Computed values

r2SCAN meta-GGA run on Cu₇Nb₆ (R-3m) finished: magnetic moment = 0.17 μ_B/atom